DFT results

Q: What does r2SCAN with HSE06 band edges give for Zn vacancy in Cd4ZnS5 [R3m] (in the growth that favours it most) (remark: further charges may be stable)?
A: The charge-state +2 formation energy (E_F at the VB maximum) is 0.62 eV, the charge-state 0 formation energy (E_F at the VB maximum) is 1.95 eV, the charge-state -1 formation energy (E_F at the VB maximum) is 2.75 eV and the charge-state -2 formation energy (E_F at the VB maximum) is 3.94 eV.

Q: What does r2SCAN with HSE06 band edges give for an Al_Ge center in tetragonal Ca₂GeSiN₄ [I4̄, No. 82] (Δμ from equilibrium with the host's decomposition products)?
A: The charge-state +3 formation energy (E_F at the VB maximum) is 1.34 eV, the charge-state +2 formation energy (E_F at the VB maximum) is 1.35 eV, the charge-state 0 formation energy (E_F at the VB maximum) is 2.03 eV and the charge-state -1 formation energy (E_F at the VB maximum) is 2.92 eV.